Calculated properties

1. CsAg4Cl7 (Immm): r2SCAN+rVV10 E_f -0.96 eV per atom